| formula | space group | system | functional | remark | result |
|---|---|---|---|---|---|
| VCr2C | Cmcm | dilute Ir solute | DFT-r2SCAN | it replaces V | heat of solution ΔH_sol at the solubility limit 0.32 eV; volume change 1.8 Å³ per solute atom |
| gamma′-Cu₃Al | - | isolated Ba impurity | DFT-r2SCAN | it replaces Al | heat of solution ΔH_sol at the solubility limit 4.09 eV; volume change 24.6 Å³ per solute atom |
| α-molybdenum disilicide | - | isolated Hf impurity | DFT-r2SCAN | it replaces Mo | heat of solution ΔH_sol at the solubility limit 1.65 eV; volume change 7.0 Å³ per solute atom |
| Ta5N6 | P63/mcm | dilute Y solute on Ta's site | DFT-r2SCAN | - | heat of solution ΔH_sol at the solubility limit 0.46 eV; volume change 6.3 Å³ per solute atom |
| Nb₃VS₆ | #182 | dilute fluorine-for-sulfur substitution | DFT-r2SCAN | - | heat of solution ΔH_sol at the solubility limit 1.27 eV; volume change -2.7 Å³ per solute atom |
| trititanium aluminide (Ti₃Al) | #59 | isolated Mn impurity | DFT-r2SCAN | it replaces Ti | heat of solution ΔH_sol at the solubility limit 0.48 eV; volume change -3.6 Å³ per solute atom; solute magnetic moment 3.5 μB |
| 1T-vanadium disulfide | #164 | isolated Si impurity | r2SCAN+rVV10 | it replaces V | heat of solution ΔH_sol at the solubility limit 0.34 eV; volume change 4.6 Å³ per solute atom |
| eta-W₃Fe₃N | - | isolated Ag impurity | DFT-r2SCAN | it replaces W | heat of solution ΔH_sol at the solubility limit 1.64 eV; volume change 2.9 Å³ per solute atom |